Computed values

Q: What does r2SCAN+SOC give for Au2 Mg3 Zn1 (Cmmm, #65)?
A: The electronic density of states near the Fermi level (within about 0.2 eV) is 0.269 states/eV per atom.

Task: estimate the r2SCAN+rVV10 result for Ag1 Cd2 Ga1 Te4 (Cm, #8).
Answer: E_form -0.4 eV per atom